Computed values

Li2MgSnS4 [I-4, #82] was studied in r2SCAN meta-GGA, where its formation energy equals -1.22 eV/atom.
Tl2HfCl4Br2 [C2/m, #12] was studied in vdW-DF-C09, where its formation energy equals -1.76 eV/atom.
Within DFT (PBEsol), Zr4C [Pm-3m, #221] is found to have a formation energy of -0.28 eV/atom.
Within r2SCAN meta-GGA, Sr2NpN3 [Cmc2_1, #36] is found to have a formation energy of -1.25 eV/atom.
MgCdZn2S4 [Pc, #7] was studied in r2SCAN meta-GGA, where its formation energy equals -1.10 eV/atom.
Within r2SCAN meta-GGA, K2MgTe2 [Ibam, #72] (NSP calculation) is found to have a formation energy of -1.25 eV/atom.
Within r2SCAN meta-GGA, HfNb2Mo [F-43m, #216] is found to have a formation energy of 0.04 eV/atom.
Sn3C4 [C2/m, #12] was studied in PET-OMAD-S (machine-learned potential), where its formation energy equals 0.94 eV/atom.
Within r2SCAN+rVV10, ZrBeAl [P-6m2, #187] is found to have a formation energy of -0.42 eV/atom.
Ta4WRu [P4/mmm, #123] was studied in TPSS, where its formation energy equals -0.22 eV/atom.
Mn6CoNi [P4/mmm, #123] was studied in r2SCAN meta-GGA, where its formation energy equals -0.09 eV/atom.
LiMgMo2N4 [P-3m1] was studied in r2SCAN meta-GGA, where its formation energy equals -0.89 eV/atom.